Compound  Space group  System  Method  Remark  Result
LaSi/BeTe (110)  -  -  r²SCAN  -  interfacial energy per unit area (γ_int) -0.97 J m⁻²
MgHg2Te3(110) surface  Cmc2_1  top layer MgHgTe2, then Hg2Te2, from the bulk band edges  HSE  -  surface electron affinity 4.39 eV
Cd4TeSe3  Pmm2  -  r2SCAN+rVV10  -  rigidity modulus 14.2 GPa; modulus of elasticity 39.0 GPa; Poisson's ratio (μ) 0.37; density ρ 5.66 g cm⁻³; bulk modulus −V(∂P/∂V) 50.6 GPa; universal elastic anisotropy (A_U) 1.2
La3Ag9Zn2  Immm  -  r²SCAN  -  La 5d electron count per atom (filled states) 2.4; centroid of the occupied La 5d PDOS (E_F = 0) -2.19 eV; La 4f electron count per atom (filled states) 0.2; centroid of the occupied La 4f PDOS (E_F = 0) -1.89 eV; Ag 4d electron count per atom (filled states) 9.8; centroid of the occupied Ag 4d PDOS (E_F = 0) -5.07 eV
As2Se2S  R3m  -  HSE06 + spin-orbit coupling  -  carrier concentration n = p in the undoped material at 600 K 6.5e+15 per cm³; carrier concentration n = p in the undoped material at 900 K 3.5e+17 per cm³
lutetium monosilicide (LuSi)  Cmcm  -  r²SCAN  -  atomic volume 19.9 Å3/atom
amorphous SnO2–Al2O3–Ga2O3 (56.1 mol% SnO2, 22.3 mol% Al2O3, 21.6 mol% Ga2O3)  -  -  r2SCAN+rVV10  a learned potential made the glass  phonon heat capacity C_v(100 K) in the harmonic approximation 0.174 J/(g K); phonon heat capacity C_v(150 K) in the harmonic approximation 0.274 J/(g K); phonon heat capacity C_v(200 K) in the harmonic approximation 0.356 J/(g K); phonon heat capacity C_v(250 K) in the harmonic approximation 0.420 J/(g K); phonon heat capacity C_v(300 K) in the harmonic approximation 0.468 J/(g K); phonon heat capacity C_v(400 K) in the harmonic approximation 0.532 J/(g K)
Zn4S2SeTe  Pm  -  DFT-LDA  doubtful: it includes the strain energy of another functional's geometry  enthalpy of formation -0.58 eV/atom
orthorhombic lithium indium disulfide  -  -  r²SCAN  -  average phonon frequency of the Li atoms 327 cm-1; average phonon frequency of the In atoms 126 cm-1; average phonon frequency of the S atoms 236 cm-1
orthorhombic plumbous oxide  -  +1% equibiaxial strain in (100)  optB86b-vdW  -  lowest q = 0 optical phonon frequency ν_opt (minus sign if imaginary) 46.36 cm-1
Gd2TaSnC2  P6_3/mmc  -  r²SCAN  -  density ρ 9.92 g cm⁻³; energy relative to competing phases 53 meV per atom; cohesive energy (E_coh) 6.36 eV/atom; D(E_F) 0.20 per eV per atom
La4SbAs3  Pmmm  -  r2SCAN+rVV10  -  bulk resistivity times mean free path along the axis where the product is largest 642 ×10⁻¹⁶ Ω m²
Sr2AuZn  R3m  -  DFT-LDA  -  enthalpy of formation -0.46 eV/atom
C12H12CdI2N6  P-1  -  r2SCAN+rVV10  -  H 1s electron count per atom (filled states) 0.6; centroid of the occupied H 1s PDOS (E_VBM = 0) -5.75 eV; I 5p electron count per atom (filled states) 5.6; centroid of the occupied I 5p PDOS (E_VBM = 0) -1.37 eV
Ti6TaNb2  Ibam  -  r²SCAN  -  interband ε_2 at 0.5 eV 77; interband ε_2 at 0.75 eV 53; interband ε_2 at 1 eV 45; interband ε_2 at 1.25 eV 40; interband ε_2 at 1.5 eV 35; interband ε_2 at 2 eV 32
Mn2NiN  P6_3/mmc  -  r²SCAN  -  intraband plasma frequency 3.18 eV; rms Fermi velocity ⟨v_F²⟩^(1/2) 2.91 ×10⁵ m/s; figure of merit ρ_0λ 15.2 ×10⁻¹⁶ Ω m²; minimum plasma energy ħω_p 2.59 eV; largest principal plasma frequency 3.43 eV; figure of merit ρλ along the optimal transport axis 13.2 ×10⁻¹⁶ Ω m²